ThZr2Sn (space group Cmcm, orthorhombic) by r²SCAN → electrons per atom (filled shells, Th 6d) 2.9, band centre from the Fermi level (filled shells, Th 6d) -1.45 eV, electrons per atom (filled shells, Th 5f) 0.3, band centre from the Fermi level (filled shells, Th 5f) -1.20 eV, electrons per atom (filled shells, Zr 4d) 3.0, band centre from the Fermi level (filled shells, Zr 4d) -1.28 eV
Mg2PdF8 (space group C2/m, monoclinic) by r²SCAN → electrons per atom (filled shells, Pd 4d) 7.5, band centre from the valence band top (filled shells, Pd 4d) -3.36 eV, electrons per atom (filled shells, F 2p) 5.7, band centre from the valence band top (filled shells, F 2p) -2.43 eV